First-principles data

Cs4BeAs2 (space group R-3m) by r²SCAN+D3(BJ)-ATM → volume of the unit cell (hexagonal axes) 893.6 Å³, number of atoms in the cell 21, volume per atom 42.55 Å³
Al1 C2 In1 V4 (space group P-6m2, hexagonal) by MACE-MPA-0 (machine-learned potential) → volume of the unit cell (8 atoms) 101.6 Å³
Se3 V2 (space group R-3c, rhombohedral) by r2SCAN → volume of the unit cell (hexagonal axes, Z = 6) 554.8 Å³
As1 K1 Sn1 (space group P6₃mc, hexagonal) by PBEsol → volume of the unit cell (Z = 2) 186.0 Å³
Al5 P3 Se3 (space group Pmm2, orthorhombic) by LDA → volume of the unit cell (11 atoms) 238.7 Å³, volume per atom 21.70 Å³
K3 Sb2 (space group C2/c, monoclinic) by r²SCAN+rVV10 → volume of the unit cell 765.7 Å³, number of formula units Z 4, volume per atom 38.28 Å³
rhombohedral GeTe by SevenNet-l3i5 (machine-learned potential) → volume of the unit cell (hexagonal axes) 170.6 Å³, number of atoms in the cell 6, volume per atom 28.43 Å³
ordered NaBr₀.₂₅Cl₀.₇₅ (space group Pm-3m, cubic) by PBEsol → volume of the unit cell (8 atoms) 183.5 Å³
Ge1 N4 Si2 (space group P2₁/m, monoclinic) by PET-OMat-S+D3(BJ) (machine-learned potential) → volume of the unit cell 155.3 Å³, number of formula units Z 2
Al1 As1 In3 P3 (space group Cm, monoclinic) by r2SCAN → volume of the unit cell 399.0 Å³, number of formula units Z 2, volume per atom 24.94 Å³
Ca3 F2 N2 Sr1 (space group P-4m2, tetragonal) by HSE06 → volume of the unit cell (16 atoms) 265.9 Å³
Al1 Ga1 O3 (space group R-3, rhombohedral) by PET-OMAD-S (machine-learned potential) → volume of the unit cell (hexagonal axes) 274.1 Å³, number of formula units Z 6, volume per atom 9.136 Å³
O4 Ru1 (space group C2/c, monoclinic) by HSE06+D3 → volume of the unit cell (Z = 4) 327.6 Å³, volume per atom 16.38 Å³
ordered Si₀.₅Ge₀.₅ (space group P6₃/mmc, hexagonal) by MACE-MPA-0 (machine-learned potential) → volume of the unit cell (4 atoms) 73.52 Å³, volume per atom 18.38 Å³
Ir3 Si1 U2 (space group P6₃/mmc, hexagonal) by r2SCAN → volume of the unit cell 204.6 Å³, number of formula units Z 2, volume per atom 17.05 Å³
Ag2 La1 Y3 (space group P4/mmm, tetragonal) by SG4 → volume of the unit cell (6 atoms) 159.0 Å³
W3TiSe8 (space group P-6m2) by rev-vdW-DF2 → volume of the unit cell 250.5 Å³, number of formula units Z 1, volume per atom 20.88 Å³
Hf1 Li2 O6 W1 (space group R3, rhombohedral) by PBE → volume of the unit cell (hexagonal axes) 327.4 Å³, number of formula units Z 3
hexagonal LaBr₃ by PBE → volume of the unit cell 258.1 Å³, number of formula units Z 2, volume per atom 32.26 Å³
La3 O6 Y1 (space group Cm, monoclinic) by PBEsol → volume of the unit cell (20 atoms) 305.9 Å³
Ag1 Cd2 Ga1 S4 (space group Pmn2₁, orthorhombic) by r2SCAN → volume of the unit cell (Z = 2) 376.3 Å³
Ag6 Pt5 (space group C2/m, monoclinic) by EAM (force field) → volume of the unit cell (Z = 2) 339.2 Å³
Cl1 K1 (space group P6₃/mmc, hexagonal) by r2SCAN → volume of the unit cell 124.9 Å³, number of formula units Z 2
Ca2 Nb2 O7 (space group Cmc2₁, orthorhombic) by SevenNet-0 (machine-learned potential) → volume of the unit cell (44 atoms) 597.6 Å³